Within r²SCAN, TaNb₁₂Sn₃ (Pmmm) is found to have a convex hull distance ΔE_hull of 0.0 meV atom⁻¹, an atomisation energy per atom of 6.13 eV atom⁻¹, an electronic density of states at the Fermi level N(EF) of 1.02 per eV per atom, a bare Sommerfeld coefficient of 38.2 mJ/(mol K²), a crystallographic density Dx of 9.24 g/cm³ and a spin-orbit-corrected formation energy per atom of -0.201 eV atom⁻¹.